{"compound": "Y₂CoNi₃Si₄", "space_group": "P4̄m2, tetragonal", "method": "DFT (r2SCAN)", "principal component of the electric field gradient at the yttrium site [×10²¹ V/m²]": 2.63, "asymmetry parameter η of the Y EFG tensor": 0.21, "principal component of the electric field gradient at the cobalt site [×10²¹ V/m²]": -2.32, "asymmetry parameter η of the Co EFG tensor": 0.00, "unsigned quadrupole coupling constant (QCC) of Co [MHz]": 23.5, "highest ν_NQR(Co) [MHz]": 5.05}
{"compound": "TlAc₂CoO₆", "space_group": "P4mm, tetragonal", "method": "r²SCAN+U", "principal component of the electric field gradient at the actinium site [×10²¹ V/m²]": 26.0, "asymmetry parameter η of the Ac EFG tensor": 0.09}
{"compound": "SrWF₆", "space_group": "R3̄, rhombohedral", "method": "r²SCAN+U", "principal component of the electric field gradient at the fluorine site [×10²¹ V/m²]": 8.65, "asymmetry parameter η of the F EFG tensor": 0.32}
{"compound": "GaSn5", "space_group": "Cmmm", "method": "DFT (r2SCAN)", "principal component of the electric field gradient at the gallium site [×10²¹ V/m²]": 5.36, "asymmetry parameter η of the Ga EFG tensor": 0.06, "unsigned quadrupole coupling constant (QCC) of Ga [MHz]": 22.2, "highest ν_NQR(Ga) [MHz]": 11.1}